Simulation summary

Th3GeSe2 in Immm / r2SCAN+rVV10 / density of states at the Fermi level with spin-orbit coupling 0.64 per eV per atom